{"formula": "chalcopyrite magnesium silicon nitride", "sg": "I-42d", "xc": "LDA", "volume [Å³/atom]": 10.4}